Simulation summary

CaNi3(CO3)4 (space group R32) was studied in r2SCAN+U, where its hull distance equals 22 meV atom⁻¹ and its ρ equals 3.80 g/cm^3.
monoclinic Ba5SrS6 (barium strontium sulfide) (space group C2/m, monoclinic) was studied in r2SCAN+rVV10, where its electron effective mass m* equals 0.44 m_0.
Zr2InC MAX phase was studied in DFT-r2SCAN, where its r2SCAN electron-phonon resistivity at 300 K in the lowest-resistivity direction, including any SOC correction equals 11.35 μΩ-cm.
monoclinic Sb3AsTe6 (space group P21/m, monoclinic) was studied in r2SCAN+D4, where its calculated energy gap of a single layer in vacuum equals 0.35 eV.
Within r2SCAN+D3(BJ)-ATM, delafossite YCuO2 (space group R-3m, rhombohedral) is found to have a static dielectric constant ε_0 of 10.2.
Within DFT-r2SCAN, CaCu2In (space group Fm-3m) is found to have a volume per atom of 18.3 Å^3/atom.
monoclinic SrRuSn2 intermetallic (space group P21/m, monoclinic) was studied in DFT-r2SCAN, where its average volume of strontium atoms by Bader partitioning equals 20.6 Å^3, its average volume of ruthenium atoms by Bader partitioning equals 23.7 Å^3 and its average volume of tin atoms by Bader partitioning equals 29.8 Å^3.
Within DFT-r2SCAN, cubic YScAuZn intermetallic (space group F-43m, cubic) is found to have an average volume of yttrium atoms by Bader partitioning of 15.5 Å^3, an average volume of scandium atoms by Bader partitioning of 12.4 Å^3, an average volume of gold atoms by Bader partitioning of 32.1 Å^3 and an average volume of zinc atoms by Bader partitioning of 23.8 Å^3.
Electrons in Zn2Ga2O5 (space group R3m) was studied in HSE06 + spin-orbit coupling, where its absolute Seebeck coefficient S(T = 300 K) at doping level N = 1e+18 cm⁻³ equals -321 uV/K, its absolute Seebeck coefficient S(T = 300 K) at doping level N = 1e+19 cm⁻³ equals -142 uV/K and its absolute Seebeck coefficient S(T = 300 K) at doping level N = 1e+20 cm⁻³ equals -38 uV/K.
triclinic MnV(PO4)2(OH)2 (space group P-1, triclinic) was studied in r2SCAN+U, where its Curie temperature T_C equals 34 K, its magnetic transition temperature from mean-field theory (MFT) equals 79 K, its Weiss temperature θ_W equals 50 K, its total magnon bandwidth W_mag equals 55 meV, its spin-wave stiffness equals 29 meV Å² and its A_ex equals 0.28 pJ/m.
CoPd2Ge7Sb (space group P1) was studied in DFT-r2SCAN, where its formation energy per atom equals 0.03 eV atom⁻¹.
monoclinic YSc2ZrAs4 (yttrium scandium zirconium arsenide) (space group P2/m, monoclinic) was studied in DFT-r2SCAN, where its L* equals 70, its CIELAB red-green coordinate a* equals -2, its CIELAB yellow-blue coordinate b* equals -1 and its chroma (C*_ab) equals 3.